First-principles data

* CuGa5S8 in C2: r2SCAN meta-GGA cell volume 579.0 Å³, number of atoms in the cell 28
* SrNi2P2 in I4/mmm: r2SCAN meta-GGA volume of the unit cell 168.1 Å³, number of formula units Z 2
* Sr13Ti12GeO39 in R-3: r2SCAN meta-GGA cell volume (hexagonal axes) 2311 Å³, number of atoms in the cell 195, volume per atom 11.85 Å³
* Ag2Zn in I4/mmm: r2SCAN meta-GGA unit cell volume (6 atoms) 96.79 Å³